Computed values

Formula; Space group; Functional; Result
Ba2Hg; I4/mmm; vdW-DF3-opt2; "conventional cell volume 259.0 Å³; number of formula units Z 2; volume per atom 43.16 Å³"
monoclinic AlCl3; C2/m; PBE+D3(BJ); "conventional cell volume 357.8 Å³; number of atoms in the cell 16"
Rb2CO3; P21/c; PBE+D3; "unit cell volume (24 atoms) 435.8 Å³; volume per atom 18.16 Å³"
Au3SeF2; Immm; r2SCAN meta-GGA; unit-cell volume (12 atoms) 217.7 Å³
PdIn; P63/mmc; DFT-LDA; unit cell volume (4 atoms) 77.17 Å³
tetragonal InAu4Ba2Si3; P-4m2; PET-OMat-S (machine-learned potential); "unit-cell volume 230.1 Å³; number of atoms in the cell 10"
monoclinic Y2Se3; C2/m; GGA-PBEsol; "unit-cell volume 554.9 Å³; number of atoms in the cell 20; volume per atom 27.74 Å³"
rhombohedral Al2Cu5Pt; R-3m; GGA-PBE; "unit cell volume (hexagonal axes) 314.2 Å³; number of formula units Z 3"
ZnO; F-43m; PBEsol+D3(BJ); "cell volume 92.63 Å³; number of atoms in the cell 8"
tetragonal CdAg2SiTe4; I-42m; r2SCAN meta-GGA; unit cell volume (16 atoms) 504.3 Å³
PuMn2; Fd-3m; GGA-PBEsol; volume of the unit cell (Z = 8) 308.9 Å³
Sc3GaO6; R-3; r²SCAN+rVV10; "cell volume (hexagonal axes) 677.4 Å³; number of formula units Z 6"
cubic NdB6; Pm-3m; r2SCAN meta-GGA; "volume of the conventional unit cell 70.35 Å³; number of formula units Z 1"
tetragonal VSiP; P4/nmm; GAM; "volume of the unit cell 71.32 Å³; number of formula units Z 2; volume per atom 11.89 Å³"
CuZn7Sn8As16; I-4; HSEsol; "unit cell volume 1568 Å³; number of formula units Z 2"
tetragonal Co3Fe2; I4/mmm; PET-OMat-S (machine-learned potential); unit-cell volume (10 atoms) 113.7 Å³